DFT results

Within r²SCAN, Ni3Zr4S8 (P3m1) is found to have a formation energy of -1.5 eV/atom.